Calculated properties

According to DFT-PBE, ZrSiO4 (Pmc21) has a volume of the conventional unit cell of 211.1 Å³ and a number of formula units Z of 2.
According to PET-OMat-S (machine-learned potential), Ru3Fe3NbTa2Ti3 (Cmm2) has a unit-cell volume of 350.1 Å³ and a number of atoms in the cell of 24.
At the SevenNet-l3i5 (machine-learned potential) level, IrCo3Li4Te8 (R-3m) shows a unit-cell volume (hexagonal axes) of 1252 Å³, a number of atoms in the cell of 48 and a volume per atom of 26.08 Å³.
According to DFT-r2SCAN, PbSbF7 (P-1) has a volume of the conventional unit cell of 277.4 Å³, a number of formula units Z of 2 and a volume per atom of 15.41 Å³.
According to DFT-r2SCAN, PuPaO4 (I4_1/amd) has a unit cell volume of 322.8 Å³ and a number of atoms in the cell of 24.
At the DFT-r2SCAN level, Ru2Cu3 (C2/m) shows a conventional cell volume (Z = 32) of 1968 Å³.
According to DFT-r2SCAN, MgPtCuIn (F-43m) has a cell volume V (16 atoms) of 259.7 Å³.
At the DFT-r2SCAN level, alpha-iron shows a volume of the conventional unit cell of 23.33 Å³ and a number of atoms in the cell of 2.